Simulation summary

With r²SCAN+rVV10, we obtain for CsPaCl6 in F-43m a convex hull distance ΔE_hull of 36 meV/atom, an atomization energy per atom of 4.22 eV atom⁻¹, a mass density of 3.39 g/cm^3 and a ΔE_f with SOC of -2.295 eV atom⁻¹.
Calculations on cubic LaP(100) with a NaCl-type PaAs(100) overlayer with r²SCAN+rVV10 yield a shortest nearest-neighbor distance across the interface of 2.77 Å and an interfacial dipole shift of -0.20 eV.
With r2SCAN, we obtain for Li2DyIO6 in R-3 an average electron effective mass of 0.98 m_e.
With r²SCAN+rVV10, we obtain for β-zirconium nitride iodide (at 600 kelvin) a lattice contribution to the thermal conductivity of 5.2 W/m·K, a lattice thermal conductivity κ_pure of isotopically pure material of 5.2 W/m·K, a lattice thermal conductivity including grain-boundary scattering (100 nm grains) of 3.7 W/m·K, a lattice heat diffusivity of 2.8 mm²/s, a constant-volume heat capacity of 1.87 MJ/(m³ K) and an anharmonic linewidth/frequency (heat-capacity-weighted, %) of 3.0.
With r2SCAN, we obtain for Lu4AsS3 in I4/mmm a daylight transmission at 10 nm thickness of 83 %, a width of the hyperbolic frequency range of 0.00 eV and an average imaginary part of the interband relative permittivity (800–2500 nm) of 3.5.
Calculations on Co74B26 metallic glass (at.%) with r2SCAN (remark: a learned potential made the glass) yield a ρ of 8.209 g/cm^3, an average atomic coordination of 12.065, an average bond length of 2.367 Å and a formation energy per atom (E_form) of 0.006 eV atom⁻¹.
Calculations on Zr4GaZnC2 in #187 with HSE06 yield an elastic stiffness c33 of 201.2 GPa, an elastic stiffness c44 of 29.12 GPa and a VRH Poisson's ratio of 0.295.
With HSE06, we obtain for W2Re2SSe7 in #1 a density of states within about 0.4 eV of the Fermi energy of 0.305 states/eV per atom.
Calculations on K2Na2PbO4 in C2/m with PBEsol yield a bulk elastic modulus of 45 GPa.
With r²SCAN+rVV10, we obtain for Sr3P in #62 a ħω_p of 0.49 eV, a Fermi velocity v_F (rms) of 1.82 ×10⁵ m/s, a resistivity–mean free path product (ρλ) of 443 ×10⁻¹⁶ Ω m², a lowest Drude plasma frequency of 0.33 eV, a Drude plasma energy (maximum over directions) of 0.67 eV and a product of resistivity and electron mean free path along the most favourable axis of 243 ×10⁻¹⁶ Ω m².
Calculations on AlGeSe in R-3m with r²SCAN and r²SCAN+rVV10 yield an electronic dielectric constant of 7.56, an ionic dielectric constant ε_ion of 1.64, a RI of 2.75, a birefringence Δn of 0.427, a below-gap reflectance of 0.218 and a clamped-ion polarisability of 11.9 Å³ per formula unit.
With LDA, we obtain for ZrSn2N4 in #160 a theoretical direct gap E_g,dir of 1.268 eV.
Calculations on Cs2LuScTe4 in #166 with PBEsol yield an elastic stiffness c33 of 62.53 GPa, an elastic stiffness c44 of 21.59 GPa, a VRH Poisson's ratio of 0.253, a polycrystalline longitudinal elastic wave velocity v_l of 3.102 km s⁻¹, a shear sound speed (polycrystalline) of 1.784 km s⁻¹ and a Debye temperature derived from elastic moduli of 179.4 K.
With r²SCAN+rVV10, we obtain for MoZnAl2 in #119 a formation energy from the elements of -0.30 eV atom⁻¹.
Calculations on a-ZnO–HfO2 (75 mol% ZnO, 25 mol% HfO2) with r²SCAN+rVV10 (remark: a learned potential made the glass) yield a ρ of 6.88 g/cm^3.
Calculations on CsZnO in #71 with r²SCAN with spin–orbit coupling yield a spin-splitting energy ΔE (VB) of 0.00 meV, a valence-band spin-splitting constant of 0.00 eV Å, a CB spin splitting of 0.00 meV and a conduction-band spin-splitting coefficient α of 0.00 eV Å.
With MACE-MPA-0 (machine-learned potential), we obtain for In4Sn4BiSb3 in #156 a G_H of 12.58 GPa, a VRH Young's modulus of 33.15 GPa, an elastic stiffness c11 of 48.93 GPa, an elastic stiffness c12 of 17.98 GPa, an elastic stiffness c13 of 25.91 GPa and an elastic stiffness c33 of 35.22 GPa.
With r²SCAN+rVV10, we obtain for NH4NaS in #166 a principal component of the electric field gradient at the sodium site of -0.026 ×10²¹ V/m², an EFG asymmetry (Na) of 0.00, an absolute value of eQV_zz/h at the sodium nucleus of 0.066 MHz, a highest nuclear quadrupole resonance frequency of sodium of 0.033 MHz, a principal component of the electric field gradient at the nitrogen site of 0.87 ×10²¹ V/m² and an EFG asymmetry (N) of 0.00.
Calculations on Ga2Te2Se in Imm2 with r²SCAN+rVV10 yield an electron effective mass for density of states calculations of 0.59 m_e, an effective DOS N_c (T = 300 K) of 1.2e+19 cm⁻³, an energy difference between the first and second conduction bands of 0.10 eV, an effective mass (holes) of 0.64 m_e, a density-of-states mass m_d* for holes of 1.8 m_e and an effective density of states in the valence band at 300 K of 5.8e+19 cm⁻³.
Calculations on LiSrPdF6 in #5 with r2SCAN yield a convex hull distance ΔE_hull of 40 meV/atom, an atomization energy per atom of 4.18 eV atom⁻¹ and a mass density of 4.11 g/cm^3.
Calculations on ZnGeF4 in P-1 with r²SCAN+rVV10 yield a modulus of rigidity of 21.0 GPa, an E-modulus of 51.3 GPa, a lateral contraction ratio ν of 0.22, a mass density of 4.53 g/cm^3, an inverse volume compressibility of 27.7 GPa and a universal anisotropic index of 1.2.
Calculations on BaTi8O16 in #2 with r²SCAN+U yield a barium 5p occupation number per atom of 5.9, an occupied Ba 5p band centre relative to the VBM of -13.40 eV, a titanium 3d occupation number per atom of 1.9, an occupied Ti 3d band centre relative to the VBM of -5.49 eV, an oxygen 2p occupation number per atom of 4.9 and an occupied O 2p band centre relative to the VBM of -5.00 eV.
With r²SCAN shifted to the HSE06 gap, we obtain for CsRbRu2O8 in #12 a n (λ = 589 nm, E at 19° to c) of 1.51, a refractive index along the b axis at 589 nm of 1.67 and a refractive index at 589 nm in a direction 45° from the a axis of 1.83.
With HSEsol, we obtain for Ag2TlBSe4 in #82 a theoretical direct gap E_g,dir of 0.954 eV.